Simulation summary

DFT (PBEsol) run on Ga₃Al₃P₅As [P2, monoclinic], neutral P antisite on the Al site (next to 1 As and 3 P), 24-atom cell (remark: doubtful) finished: net magnetic moment of the simulation cell (spin only) = 0.123 Bohr magnetons, max. atomic spin moment ms = 0.018 Bohr magnetons
LAK run on CuGaSi2O6 [R3], neutral Ga-on-Si antisite (site 2 of 2), 40-atom cell (remark: doubtful) finished: net magnetic moment of the simulation cell (spin only) = 0.289 Bohr magnetons, max. atomic spin moment ms = 0.154 Bohr magnetons
mBEEF run on K3H2F [I4/mmm], neutral K vacancy (next to 4 F and 2 H), 30-atom cell finished: net magnetic moment of the simulation cell (spin only) = 1 Bohr magnetons, max. atomic spin moment ms = 0.067 Bohr magnetons
optB88-vdW run on SiGe [P-6m2], neutral Ge vacancy (site 1 of 3), 36-atom cell (remark: doubtful) finished: net magnetic moment of the simulation cell (spin only) = 0.378 Bohr magnetons, max. atomic spin moment ms = 0.029 Bohr magnetons
HSE06+D3(BJ) run on In₆Se₅S [P3m1, trigonal], Cd atom occupying an In lattice site (site 2 of 6), 1 in 18 (remark: doubtful) finished: net magnetic moment of the simulation cell (spin only) = 1 Bohr magnetons
vdW-DF-C09 run on Sc₃In₂AlN₆ [Pmm2, orthorhombic], Ti atom occupying a Sc lattice site (site 2 of 3), 1 in 12 (remark: doubtful) finished: net magnetic moment of the simulation cell (spin only) = 0.345 Bohr magnetons, max. atomic spin moment ms = 0.111 Bohr magnetons
r2SCAN meta-GGA run on Zn₃AsCl₃ [Pm, monoclinic], Ge atom occupying an As lattice site, 1 in 4 (remark: doubtful) finished: net magnetic moment of the simulation cell (spin only) = 0.927 Bohr magnetons
r2SCAN meta-GGA run on Ag₃SbF₁₂ [P1̄, triclinic], neutral F vacancy (site 1 of 6), 32-atom cell finished: net magnetic moment of the simulation cell (spin only) = 1 Bohr magnetons, max. atomic spin moment ms = 0.496 Bohr magnetons